Mn(AsF6)2 (manganese(II) hexafluoroarsenate) (space group P21) was studied in r2SCAN+U+rVV10, where its unit-cell volume (30 atoms) equals 369.9 Å³. Within TPSS, GaYN2 (space group R-3m) is found to have a volume of the conventional unit cell (hexagonal axes) of 145.2 Å³ and a number of formula units Z of 3. Within rigid-ion Morse (force field), SnGeO4 (space group Pmn21) is found to have a cell volume of 127.7 Å³ and a number of formula units Z of 2. Within DFT (PBEsol), InAgAuY (space group Imm2) is found to have a unit-cell volume (Z = 2) of 162.5 Å³. Within DFT (PBEsol), Zn2Hg2Se3S (space group C2) is found to have a unit cell volume (16 atoms) of 391.1 Å³. Al3Co2Ti (space group P4/mmm) was studied in MACE-MPA-0 (machine-learned potential), where its cell volume equals 78.48 Å³, its number of formula units Z equals 1 and its volume per atom equals 13.08 Å³. Within PET-OMAD-S (machine-learned potential), CuTi5HfTe2 (space group Amm2) is found to have a conventional cell volume (Z = 2) of 318.7 Å³. Within r2SCAN+rVV10, AuCs2F (space group P21/m) is found to have a unit-cell volume of 280.5 Å³ and a number of formula units Z of 2. Within r2SCAN meta-GGA, Be4Na4AsP3 (space group I4mm) is found to have a unit cell volume of 386.2 Å³ and a number of atoms in the cell of 24. Within r2SCAN meta-GGA, TcMoP2 (space group P63/mmc) is found to have a unit-cell volume of 113.7 Å³ and a number of atoms in the cell of 8. AgMgBa6 (space group I4/mmm) was studied in PET-OMat-S (machine-learned potential), where its cell volume V (16 atoms) equals 821.8 Å³. Within rMS-RPBEl, FeN (iron mononitride) (space group I4/mmm) is found to have a unit-cell volume of 33.78 Å³ and a number of atoms in the cell of 4.